Calculated properties

Compound & Symmetry & System & Theory & Remark & net spin moment [μB/atom] \\
\hline
Li2Cr(AsO4)(CO3) & P21/m & - & r2SCAN+U & - & 0.0 \\
Sc3Ni4Si4 & Immm & - & r²SCAN & - & 0.0 \\
In2AuNi5 & I4/mmm & same cell size and shape as CoNi5In2 & PBEsol+SOC & - & 0.1 \\
Zn6CuPd3Co2 & P-3m1 & - & PBEsol & - & 0.0 \\
Hf2SiN4 & Pnma & - & r²SCAN & - & 0.0 \\
CuEr2BaO5 & Pnma & - & r2SCANh & in its own antiferromagnetic order; 4f moments left out & 0.0 \\
BiLa3O6 & Ia-3 & - & r²SCAN & - & 0.0 \\
Mn2HfO3 & P-62c & - & r2SCAN+rVV10 & - & 1.3 \\
PuBrF & P4/nmm & - & r²SCAN & - & 0.0 \\
FeRbS2 & C2/c & same cell size and shape as RbFeSe2 & r2SCAN0 & - & 0.0 \\
β-K2SO4-type Cs2SeO4 & - & - & r2SCAN+rVV10 & - & 0.0 \\
Ni8Mn3Sc & P3m1 & - & r²SCAN & - & 1.3 \\